First-principles data

compound; space group; case; theory; remark; volume per atom [Å^3/atom]
strontium tin fluoride (SrSnF6); R-3m, no. 166; -; r2SCAN meta-GGA; -; 14
YInSb2S8; C2/m; -; SevenNet-l3i5+D3(BJ) (machine-learned potential); doubtful: it relaxed to a cell whose proportions differ from the given one's by over 8%; 22
Ir4In3Pb3; P2/m; -; PET-MAD-S 1.6 (machine-learned potential); -; 21
potassium silver copper telluride (KAg2CuTe2); C2/m, no. 12; -; r2SCAN+rVV10; -; 26
calcium iridium phosphide (CaIrP); I41md, no. 109; -; r2SCAN meta-GGA; -; 19
Au2CoSnS4; I-42m; -; r2SCAN meta-GGA; -; 21
La4Ag2PbGa; R-3m; +2.4% uniaxial strain along [11-20]; DFT (PBEsol); -; 28
magnesium iridium phosphide (MgIr3P2); C2/m, no. 12; -; r2SCAN meta-GGA; -; 15
In2GaAs3; C2/m; -; DFT (PBEsol); -; 22
TaNb3Ni8; P3m1; +1% biaxial strain in the (10-10) plane; PET-OMAD-S (machine-learned potential); -; 13
copper chromium tin sulfide (CuCrSnS4); Imma, no. 74; -; r2SCAN meta-GGA; -; 19
sodium tin cadmium telluride (Na2SnCd2Te4); C2/m, no. 12; -; HSE06 hybrid DFT; -; 33
TiNb5Co6; Immm; -; r2SCAN meta-GGA; -; 14
Y-Sc-Mg compound YSc5Mg4; P4/mmm, no. 123; -; r2SCAN meta-GGA; -; 25
ordered Ca0.5Sr1.5Zn; P4mm, no. 99; -; BEEF-vdW; -; 36
lanthanum titanium gold oxide (La2TiAu4O2); I4/mmm, no. 139; -; r2SCAN meta-GGA; -; 18
Ba-Al-Sn compound BaAl2Sn2; I4/mmm, no. 139; -; DFT-LDA; -; 26
Ba2Bi2O2Te3; C2/m, no. 12; -; r2SCAN+rVV10; -; 30
La-Pd-Ga compound La3Pd4Ga7; C2/m, no. 12; -; r2SCAN meta-GGA; -; 20
Zn-Ti-Ir-Ga compound ZnTiIrGa; F-43m, no. 216; -; TM; -; 14
zirconium nickel antimonide (ZrNi4Sb); F-43m, no. 216; +1.2% biaxial strain in the (001) plane; DFT (PBEsol); -; 13
AcAg2BSe3S; P1, no. 1; -; r2SCAN meta-GGA; -; 22
calcium copper silicide (Ca3Cu4Si4); Immm, no. 71; -; r2SCAN meta-GGA; -; 18
HfMn2Cu3; P4/mmm; -; MACE-MPA-0 (machine-learned potential); -; 15